| crystal | symmetry | case | method | result |
|---|---|---|---|---|
| LaRu4P12 | Im-3 | - | vdW-DF-cx | net magnetic moment 0.0 μB/atom |
| CuAlTeSe | Cc | V_Cu center | DD-RSH-CAM | transition level above valence band (0/-1) 0.07 eV; transition level below conduction band (0/-1) 2.65 eV |